Calculated properties

When HfCo₂Ir (P4/mmm) is calculated with r²SCAN, the field gradient's asymmetry (Hf) is 0.00, the field gradient Vzz (Co) is 3.72 ×10²¹ V/m² and the field gradient's asymmetry (Co) is 0.01.

We ran r²SCAN on FePd₂Pt₆ (P4₂/mnm) and found that its field gradient's asymmetry (Fe) is 0.98 and its field gradient's asymmetry (Pd) is 0.26.